Computed values

Formula, Space group, Functional, Remark, Result
Al2As5Ga2In, I-4m2, DFT (PBEsol), -, volume of the conventional unit cell 476.6 Å³; number of formula units Z 2
P2Rh2Sr, P3_221, DFT (r2SCAN), -, volume of the conventional unit cell 277.0 Å³; number of formula units Z 3
CsLiSnBr4Cl2, C2, DFT (PBEsol), -, volume of the conventional unit cell 626.6 Å³; number of atoms in the cell 18
Ni8Li3Cu, P-3m1, DFT (PBEsol), -, volume of the conventional unit cell (12 atoms) 127.9 Å³; volume per atom 10.66 Å³
cesium tellurium bromide, I4/mmm, PET-OMat-S (machine-learned potential), -, volume of the conventional unit cell (Z = 2) 733.4 Å³
Co7Si, Fm-3m, DFT (PBEsol), -, volume of the conventional unit cell (32 atoms) 333.8 Å³
Li4PrSb3Zn, R3m, DFT (r2SCAN), -, volume of the conventional unit cell (hexagonal axes) 618.0 Å³; number of formula units Z 3
lead(IV) sulfide, Pnma, MACE-MPA-0 (machine-learned potential), doubtful: it relaxed to a cell whose proportions differ from the given one's by over 8%, volume of the conventional unit cell 321.3 Å³; number of formula units Z 4
B1 hafnium nitride, -, r²SCAN+D3(BJ), -, volume of the conventional unit cell (8 atoms) 91.86 Å³
Ge2Si2TaW, C2/m, r²SCAN+D3(BJ)+SOC, -, volume of the conventional unit cell 174.3 Å³; number of formula units Z 2
LuFeGe2, Cmcm, DFT (PBEsol), -, volume of the conventional unit cell 269.9 Å³; number of atoms in the cell 16
As5Cu3NiSb3, Pm, DFT (PBE), -, volume of the conventional unit cell (Z = 1) 237.6 Å³
Ag5AuCu, P2/m, DFT (r2SCAN), -, volume of the conventional unit cell (14 atoms) 231.4 Å³; volume per atom 16.53 Å³
BPa3Pb, Pm-3m, r²SCAN+rVV10, -, volume of the conventional unit cell 116.4 Å³; number of formula units Z 1; volume per atom 23.28 Å³
AsGeLiTe3, P3m1, r²SCAN+rVV10, -, volume of the conventional unit cell (Z = 1) 154.4 Å³
MgNi16Sr2, R3m, DFT (r2SCAN), -, "volume of the conventional unit cell (hexagonal axes, 57 atoms) 745.0 Å³"